Computed values

* Pb6Sn2TeS3Se4 (Cm, No. 8): r²SCAN volume of the unit cell 924.7 Å³, number of formula units Z 2